Simulation summary

## NiMoF6 (R-3)
r²SCAN results
magnetic moment: 0.00 μB per formula unit